First-principles data

compound & symmetry & functional & remark & result \\
\hline
CdAg$_5$TlSe$_4$ & Cm, no. 8 & r²SCAN+rVV10 & - & M$_{tot}$ per f.u. 0.00 Bohr magnetons \\
Sn$_4$Ca$_{24}$O$_{31}$S & P4mm, no. 99 & r²SCANh & - & net moment per formula unit 0.00 μB \\
rock-salt VH & Fm$\bar{3}$m, no. 225 & r²SCAN+rVV10 & - & net magnetic moment 0.1 μB per formula unit \\
YNiIn & P-62m & r2SCAN & - & M$_{tot}$ per f.u. 0.00 Bohr magnetons \\
MgCd2Te3 & P42/mnm & r²SCAN+rVV10 & - & M$_{tot}$ per f.u. 0.00 Bohr magnetons \\
Hf$_5$Ge$_2$Sb$_2$ & Cmce, no. 64 & r2SCAN & - & net moment 0.00 μB/formula unit \\
AuMnK$_2$As & P4/nmm, no. 129 & r²SCAN+rVV10 & - & magnetic moment 0.00 μB/formula unit \\
OsFeO$_4$ & C2/m, no. 12 & r²SCAN+U & - & total spin moment 0.00 μB per formula unit \\
ZrPu$_4$O$_{10}$ & R$\bar{3}$m, no. 166 & r²SCAN+U & - & total spin moment 0.00 μB/formula unit \\
CoKF$_4$ & R3m, no. 160 & HSE06 & - & total spin moment 0.00 μB per formula unit \\
TlPF$_6$ & Pa$\bar{3}$, no. 205 & r²SCAN+rVV10 & - & magnetic moment 0.00 μB per formula unit \\
BaSr3Ti4O12 & I4mm & HSE06 & - & magnetic moment per formula unit 0.00 μB \\
Ag2HgGeSe3S & P1 & r²SCAN+rVV10 & - & magnetic moment 0.00 μB/formula unit \\
Ba2RuNbO6 & P4/mmm & LDA (VWN) & - & magnetic moment per formula unit 0.00 μB \\
GdKS$_2$ & R$\bar{3}$m, no. 166 & PBE & - & magnetic moment 0.00 μB/formula unit \\
NiMg$_3$S$_4$ & Pm$\bar{3}$m, no. 221 & r²SCANh & - & total magnetic moment per formula unit 0.00 μB \\
FeMnSb & P4/nmm, no. 129 & r2SCAN & - & magnetic moment 0.00 μB per formula unit \\
CaCu5-type Pt$_5$Sr & - & r2SCAN & - & magnetic moment 0.00 μB per formula unit \\
SnFe$_3$ & P6$_3$/mmc, no. 194 & BLYP & - & magnetic moment 6.45 μB/formula unit \\
ThKCs$_2$At$_6$ & P4/mmm, no. 123 & r²SCAN+rVV10 & - & net magnetic moment 1.0 μB/formula unit \\
V$_2$NiCaO$_7$ & Pmmn, no. 59 & r2SCAN & another spin order may be lower & total spin moment 2.00 μB/formula unit \\
Ba2OCl2 & Ibam & r²SCAN+rVV10 & - & net moment 0.00 μB/formula unit \\
VOCl & Pmmn, no. 59 & LDA & other calculations of this phase find no net moment & net magnetisation 2.00 μB per formula unit \\
Ba2Fe2OS2F2 & I4/mmm & PBE & other calculations of this phase find no net moment & total magnetic moment 7.82 μB per formula unit \\
SrBaSi$_3$O$_8$ & P2$_1$/c, no. 14 & r2SCAN & - & total spin moment 0.00 μB per formula unit \\
TiHg$_{10}$Ge$_4$Te$_{20}$ & I$\bar{4}$, no. 82 & r²SCAN+rVV10 & - & total spin moment 0.00 μB per formula unit \\
SnBeAg$_2$Te$_4$ & I$\bar{4}$, no. 82 & HSE06 & - & magnetic moment 0.00 μB per formula unit \\
AgMgZnAlTe4 & I-4 & r2SCAN & - & M$_{tot}$ per f.u. 0.00 Bohr magnetons \\
RuMgO$_4$ & Pnc2, no. 30 & r2SCAN & - & net magnetic moment 0.00 μB/formula unit \\
Ba2NiPdO5 & C2/c & r²SCAN+U & - & net magnetic moment 0.00 μB/formula unit \\
V$_2$TiO$_4$ & Cm, no. 8 & r²SCAN+U & - & total magnetic moment 0.00 μB/formula unit \\
Eu$_2$PrO$_3$ & P$\bar{3}$m1, no. 164 & r2SCAN & 4f moments left out; the magnetic order is undecided & total magnetic moment 13.77 μB per formula unit \\